Simulation summary

- InSnCrF6 (P3): DFT (LDA) conduction-band effective mass 1.20 mₑ
- ordered NaSn₀.₅Ge₀.₅Cl₃ (R3): r2SCAN+rVV10 conduction-band effective mass 1.20 mₑ
- SrTeSe₂ (Pmn2₁): r2SCAN+rVV10 conduction-band effective mass 0.53 mₑ
- Rb3GaO3 (C2/m): DFT-r2SCAN conduction-band effective mass 0.40 mₑ
- FrAgCl2 (Cmcm): r2SCAN+rVV10 conduction-band effective mass 0.35 mₑ
- C₆H₉N₃S₂ (P2₁), +3% biaxial strain in the (001) plane: DFT (LDA) conduction-band effective mass 2.13 mₑ
- Cu₂CaK₂Cl₆ (C2/m): r2SCAN+rVV10 conduction-band effective mass 0.53 mₑ
- KGaGe2F8 (P-1): r2SCAN+rVV10 conduction-band effective mass 0.80 mₑ
- SrCdSn2P4 (I-4): r2SCAN+D3(BJ)-ATM conduction-band effective mass 0.10 mₑ
- LaSe₂F (Pm): r2SCAN+rVV10 conduction-band effective mass 0.40 mₑ
- ScSe2 (C2/m): DFT-r2SCAN conduction-band effective mass 0.51 mₑ
- PdCa₂H₄ (I4/mmm): LMBJ conduction-band effective mass 0.31 mₑ
- InGaSiF6 (P3m1): DFT-r2SCAN conduction-band effective mass 1.60 mₑ
- B6Sb (R-3m): DFT-r2SCAN conduction-band effective mass 0.22 mₑ
- 3R-CuLaO₂, +1.5% biaxial strain in the (11-20) plane: DFT-r2SCAN conduction-band effective mass 0.78 mₑ
- Be₃MgSe₄ (P4̄3m), +1.5% biaxial strain in the (001) plane: TASK conduction-band effective mass 0.41 mₑ
- GaH2(BH4) (C2/c): r2SCAN+rVV10 conduction-band effective mass 0.80 mₑ
- Pb₂Cs₃Br₄Cl₃ (Imm2): r2SCAN+rVV10 conduction-band effective mass 0.28 mₑ
- BaCa(OH)2Cl2 (P3m1): DFT-r2SCAN conduction-band effective mass 0.45 mₑ
- LaBSe₃ (Pna2₁): DFT-r2SCAN conduction-band effective mass 2.70 mₑ
- ErTb₂Li₃Se₆ (C2/m): DFT-r2SCAN conduction-band effective mass 0.44 mₑ
- ordered Cs₁.₅Rb₀.₅CdGe (Pm): DFT-r2SCAN conduction-band effective mass 0.56 mₑ
- BiTiNbO6 (P-31c): DFT-r2SCAN conduction-band effective mass 0.97 mₑ
- ScCd₂CuTe₄ (I4̄2m): DFT-PBEsol conduction-band effective mass 0.51 mₑ
- chalcopyrite GaAgS₂ (I4̄2d): SG4 conduction-band effective mass 0.14 mₑ
- Ge₂N₂O (Cmc2₁), -1% uniaxial strain along [010]: DFT (LDA) conduction-band effective mass 0.35 mₑ
- C₆H₁₆ClN (P31c): r2SCAN+rVV10 conduction-band effective mass 3.80 mₑ
- GaTlLi₂S₄ (I4̄): SOGGA conduction-band effective mass 0.33 mₑ
- Zn₇CaO₈ (P3m1): r2SCAN+rVV10 conduction-band effective mass 0.22 mₑ
- Cu2AlGaTe4 (Pc), 2 + 2 superlattice: DFT-r2SCAN conduction-band effective mass 0.12 mₑ
- SnKCsF₆ (P312): DFT-r2SCAN conduction-band effective mass 0.70 mₑ
- C₆H₅OF (P2₁): r2SCAN+rVV10 conduction-band effective mass 2.90 mₑ